Simulation summary

C1 Cl3 Y3 (space group I4132) / r²SCAN, from the optical spectrum / plasma frequency of the conduction electrons: 2.02 eV
Bi1 In1 Te2 (space group R3m) / r²SCAN with spin–orbit coupling (remark: The undoped crystal's own electrons and holes change the coefficient by 10 μV/K or more up to 10²⁰ per cm³ at 300 K, up to 10²⁰ at 600 K and up to 10²⁰ at 900 K, and the second set's often at heavier doping and lower temperature too. Those values hang on the overlap, and on giving electrons and holes the same relaxation time. r2SCAN can close a real gap. HSE06 gives these bands no gap) / intrinsic Seebeck coefficient along the a axis at 300 K: 22 μV/K / intrinsic Seebeck coefficient along the a axis at 600 K: 34 μV/K / intrinsic Seebeck coefficient along the a axis at 900 K: 27 μV/K / intrinsic c-axis thermopower at 300 K: -5 μV/K / intrinsic c-axis thermopower at 600 K: -2 μV/K
TlHgRhF6 (space group P312) / r2SCAN / Tl 6s electron count per atom (filled states): 1.9 / Tl 6s-band center vs. VBM (occupied states): -2.66 eV / Tl 6p electron count per atom (filled states): 0.3 / Tl 6p-band center vs. VBM (occupied states): -4.48 eV / Hg 5d electron count per atom (filled states): 9.9 / Hg 5d-band center vs. VBM (occupied states): -5.46 eV
H1 Mn1 Ni1 O3 (space group Cmc21), at 600 K / r²SCAN+U / cubic anharmonicity of the forces at classical thermal amplitudes as a percentage of the harmonic term: 24 / four-phonon scattering as a percentage of all scattering of heat-carrying phonons: 10 / coherence contribution to lattice thermal conductivity in percent: 5
PdSn2 (space group I4/mcm) / r2SCAN / min. optical phonon freq. at Γ (imag. as negative): 58.08 cm-1
CdZnSeTe (space group P3m1), -3% biaxial strain in the (0001) plane / PBEsol / min. optical phonon freq. at Γ (imag. as negative): 21.55 cm-1
double perovskite Ca2LuNbO6, conduction-band electrons / r²SCAN with spin–orbit coupling / thermopower S with 1e+18 carriers/cm³ at 900 K: -780 μV/K / thermopower S with 1e+19 carriers/cm³ at 900 K: -582 μV/K / thermopower S with 1e+20 carriers/cm³ at 900 K: -386 μV/K / thermopower S with 1e+21 carriers/cm³ at 900 K: -198 μV/K
H1 O3 Sb1 (space group Fdd2) / r2SCAN / energy offset between the first and second valence bands: 0.00 eV
Sc3 Sn4 Y2 (space group P21/c) / r2SCAN / formation enthalpy: -0.85 eV atom⁻¹
Ag1 In5 (space group Cmmm) / r2SCAN / R(450 nm): 89 % / R(550 nm): 89 % / R(633 nm): 89 % / R(650 nm): 89 %
Pb/GaP(110) / r2SCAN / interface energy: 0.76 J m⁻²
Co5Zn4 (space group I4/mmm) / r2SCAN / Co–Zn nearest-neighbor distance: 2.49 Å
Am2Zr2O7 pyrochlore / r2SCAN / energy above the convex hull: 0.0 meV atom⁻¹ / cohesive energy of the solid: 6.80 eV atom⁻¹ / density: 8.56 g/cm3 / formation enthalpy with spin-orbit coupling: -3.563 eV atom⁻¹
Ag1 Au3 Zn8 (space group Fmmm) / r2SCAN / ε′(633 nm): -18 / dielectric loss factor ε″ at 633 nm wavelength: 14
C1 Cu1 Fe1 La2 (space group P4/mmm) / r2SCAN / worst-axis ρ_0λ: 33.2 ×10⁻¹⁶ Ω m²
Li1 Rb3 Se2 (space group Ibam) / r²SCAN+rVV10 / m_h* (∥ c): 1.1 m_e / effective hole mass parallel to a: 5.2 m_e / effective mass of holes in the b direction: 15 m_e